Simulation summary

| formula | space group | case | functional | surface IP [eV] |
|---|---|---|---|---|
| kyawthuite (BiSbO$_4$) | C2/c | (100)-oriented surface | r2SCAN meta-GGA | 5.63 |